Simulation summary

r²SCAN predicts that MgP₂ (P2₁/c) has a ratio of bulk to shear moduli (K/G) of 2.31, a longitudinal sound velocity of 6.46 km/s, a sound velocity vT (shear mode) of 3.39 km/s, a Debye sound velocity vD of 3.79 km/s, a θD of 396 K and a minimum lattice thermal conductivity of 0.91 W/m-K.
r²SCAN gives ordered LaMg₀.₈Zn₀.₂ (P4/mmm) (remark: metallic, and in good metals electrons carry most of the heat) a ratio of bulk to shear moduli (K/G) of 1.70, a longitudinal sound velocity of 3.72 km/s, a sound velocity vT (shear mode) of 2.14 km/s, a Debye sound velocity vD of 2.37 km/s, a θD of 226 K and a minimum lattice thermal conductivity of 0.46 W/m-K.
r²SCAN predicts that Ca₃BiO₃Cl₃ (Pnma) has a ratio of bulk to shear moduli (K/G) of 2.46, a longitudinal sound velocity of 4.06 km/s, a sound velocity vT (shear mode) of 2.09 km/s, a Debye sound velocity vD of 2.34 km/s, a θD of 256 K and a minimum lattice thermal conductivity of 0.62 W/m-K.
r2SCAN+U gives Mn₅O₈ (C2/m) a ratio of bulk to shear moduli (K/G) of 1.67, a longitudinal sound velocity of 6.00 km/s, a sound velocity vT (shear mode) of 3.46 km/s, a Debye sound velocity vD of 3.84 km/s, a θD of 500 K and a minimum lattice thermal conductivity of 1.4 W/m-K.
r²SCAN predicts that Bi₃ZrNbO₉ (P2₁) has a ratio of bulk to shear moduli (K/G) of 1.31, a longitudinal sound velocity of 4.18 km/s, a sound velocity vT (shear mode) of 2.57 km/s, a Debye sound velocity vD of 2.84 km/s, a θD of 348 K and a minimum lattice thermal conductivity of 0.88 W/m-K.
r²SCAN predicts that Ba₂Rh₂In (C2/c) (remark: metallic, and in good metals electrons carry most of the heat) has a ratio of bulk to shear moduli (K/G) of 2.77, a longitudinal sound velocity of 3.30 km/s, a sound velocity vT (shear mode) of 1.63 km/s, a Debye sound velocity vD of 1.83 km/s, a θD of 181 K and a minimum lattice thermal conductivity of 0.41 W/m-K.
r²SCAN gives Sc3Co2 (C2/m) (remark: metallic, and in good metals electrons carry most of the heat) a ratio of bulk to shear moduli (K/G) of 2.46, a longitudinal sound velocity of 4.88 km/s, a sound velocity vT (shear mode) of 2.50 km/s, a Debye sound velocity vD of 2.80 km/s, a θD of 318 K and a minimum lattice thermal conductivity of 0.80 W/m-K.
r²SCAN predicts that YTi₄N₆ (Cmcm) (remark: metallic, and in good metals electrons carry most of the heat) has a ratio of bulk to shear moduli (K/G) of 1.50, a longitudinal sound velocity of 9.27 km/s, a sound velocity vT (shear mode) of 5.51 km/s, a Debye sound velocity vD of 6.10 km/s, a θD of 830 K and a minimum lattice thermal conductivity of 2.4 W/m-K.
r²SCAN gives Sc₂Co₂Ga₃ (C2/m) (remark: metallic, and in good metals electrons carry most of the heat) a ratio of bulk to shear moduli (K/G) of 2.01, a longitudinal sound velocity of 5.39 km/s, a sound velocity vT (shear mode) of 2.95 km/s, a Debye sound velocity vD of 3.29 km/s, a θD of 394 K and a minimum lattice thermal conductivity of 1.0 W/m-K.
r²SCAN predicts that NbRhGa (P63/mmc) (remark: metallic, and in good metals electrons carry most of the heat) has a ratio of bulk to shear moduli (K/G) of 2.84, a longitudinal sound velocity of 5.55 km/s, a sound velocity vT (shear mode) of 2.72 km/s, a Debye sound velocity vD of 3.05 km/s, a θD of 368 K and a minimum lattice thermal conductivity of 1.0 W/m-K.
r²SCAN gives Y₂NiAl₇ (I4₁md) (remark: metallic, and in good metals electrons carry most of the heat) a ratio of bulk to shear moduli (K/G) of 1.81, a longitudinal sound velocity of 6.39 km/s, a sound velocity vT (shear mode) of 3.60 km/s, a Debye sound velocity vD of 4.01 km/s, a θD of 450 K and a minimum lattice thermal conductivity of 1.1 W/m-K.
r²SCAN predicts that BaCu2Al5 (Immm) (remark: metallic, and in good metals electrons carry most of the heat) has a ratio of bulk to shear moduli (K/G) of 1.26, a longitudinal sound velocity of 5.93 km/s, a sound velocity vT (shear mode) of 3.68 km/s, a Debye sound velocity vD of 4.06 km/s, a θD of 456 K and a minimum lattice thermal conductivity of 1.1 W/m-K.
r2SCAN+U gives Y₂VO₅ (C2/c) a ratio of bulk to shear moduli (K/G) of 1.92, a longitudinal sound velocity of 5.96 km/s, a sound velocity vT (shear mode) of 3.30 km/s, a Debye sound velocity vD of 3.68 km/s, a θD of 454 K and a minimum lattice thermal conductivity of 1.2 W/m-K.
r²SCAN gives Zr₃CoNiRhAl₃ (P6̄) (remark: metallic, and in good metals electrons carry most of the heat) a ratio of bulk to shear moduli (K/G) of 2.33, a longitudinal sound velocity of 5.96 km/s, a sound velocity vT (shear mode) of 3.11 km/s, a Debye sound velocity vD of 3.48 km/s, a θD of 410 K and a minimum lattice thermal conductivity of 1.1 W/m-K.
r²SCAN gives alpha-NaFeO2-type SrHfN₂ a ratio of bulk to shear moduli (K/G) of 1.36, a longitudinal sound velocity of 6.23 km/s, a sound velocity vT (shear mode) of 3.80 km/s, a Debye sound velocity vD of 4.19 km/s, a θD of 515 K and a minimum lattice thermal conductivity of 1.3 W/m-K.
r2SCAN+rVV10 predicts that Cs3In2Cl9 (R-3c) has a ratio of bulk to shear moduli (K/G) of 1.81, a longitudinal sound velocity of 2.89 km/s, a sound velocity vT (shear mode) of 1.63 km/s, a Debye sound velocity vD of 1.81 km/s, a θD of 175 K and a minimum lattice thermal conductivity of 0.36 W/m-K.
r²SCAN predicts that Mg₅PtAg₄ (P4/mmm) (remark: metallic, and in good metals electrons carry most of the heat) has a ratio of bulk to shear moduli (K/G) of 2.62, a longitudinal sound velocity of 4.08 km/s, a sound velocity vT (shear mode) of 2.05 km/s, a Debye sound velocity vD of 2.30 km/s, a θD of 264 K and a minimum lattice thermal conductivity of 0.67 W/m-K.
r²SCAN gives Sr₄Pd₂Ga₃ (C2/m) (remark: metallic, and in good metals electrons carry most of the heat) a ratio of bulk to shear moduli (K/G) of 2.13, a longitudinal sound velocity of 3.40 km/s, a sound velocity vT (shear mode) of 1.83 km/s, a Debye sound velocity vD of 2.04 km/s, a θD of 201 K and a minimum lattice thermal conductivity of 0.43 W/m-K.
r²SCAN gives Sc₂Al₃Ge₂ (C2/m) (remark: metallic, and in good metals electrons carry most of the heat) a ratio of bulk to shear moduli (K/G) of 1.43, a longitudinal sound velocity of 6.52 km/s, a sound velocity vT (shear mode) of 3.92 km/s, a Debye sound velocity vD of 4.34 km/s, a θD of 496 K and a minimum lattice thermal conductivity of 1.2 W/m-K.
r²SCAN gives LuBiO₃ (R3c) a ratio of bulk to shear moduli (K/G) of 1.91, a longitudinal sound velocity of 3.26 km/s, a sound velocity vT (shear mode) of 1.81 km/s, a Debye sound velocity vD of 2.02 km/s, a θD of 243 K and a minimum lattice thermal conductivity of 0.62 W/m-K.
r²SCAN predicts that Ba₈GaSn₂ (C2/m) (remark: metallic, and in good metals electrons carry most of the heat) has a ratio of bulk to shear moduli (K/G) of 1.65, a longitudinal sound velocity of 2.52 km/s, a sound velocity vT (shear mode) of 1.46 km/s, a Debye sound velocity vD of 1.62 km/s, a θD of 135 K and a minimum lattice thermal conductivity of 0.24 W/m-K.
r2SCAN+rVV10 predicts that Nb₂PtSe₂S₄ (C2/m) (remark: metallic, and in good metals electrons carry most of the heat) has a ratio of bulk to shear moduli (K/G) of 1.74, a longitudinal sound velocity of 3.62 km/s, a sound velocity vT (shear mode) of 2.06 km/s, a Debye sound velocity vD of 2.29 km/s, a θD of 250 K and a minimum lattice thermal conductivity of 0.58 W/m-K.
r²SCAN predicts that LaBi₂O₄Se (P4/mmm) (remark: metallic, and in good metals electrons carry most of the heat) has a ratio of bulk to shear moduli (K/G) of 2.16, a longitudinal sound velocity of 3.47 km/s, a sound velocity vT (shear mode) of 1.86 km/s, a Debye sound velocity vD of 2.07 km/s, a θD of 234 K and a minimum lattice thermal conductivity of 0.57 W/m-K.
r²SCAN predicts that TaNbMo (Fmm2) (remark: metallic, and in good metals electrons carry most of the heat) has a ratio of bulk to shear moduli (K/G) of 3.33, a longitudinal sound velocity of 4.96 km/s, a sound velocity vT (shear mode) of 2.30 km/s, a Debye sound velocity vD of 2.59 km/s, a θD of 299 K and a minimum lattice thermal conductivity of 0.80 W/m-K.